First-principles data

When LaNb₆Sn₅ (R3̄m) is calculated with r²SCAN, the E_hull is 0.0 meV atom⁻¹, the cohesive energy of the solid is 5.26 eV/atom, the DOS at EF is 0.44 per eV per atom, the γ_band is 12.4 mJ/(mol K²), the calculated density is 8.33 g/cm^3 and the E_form (SOC) is -0.364 eV/atom.
We ran r²SCAN on TlPt₂S₃ (P3̄m1) and found that its S_vib at 50 K is 40.2 J/(mol K), its S_vib at 100 K is 85.2 J/(mol K), its S_vib at 200 K is 157.2 J/(mol K), its S_vib at 298 K is 208.8 J/(mol K), its S_vib at 600 K is 307.8 J/(mol K) and its S_vib at 1000 K is 382.8 J/(mol K).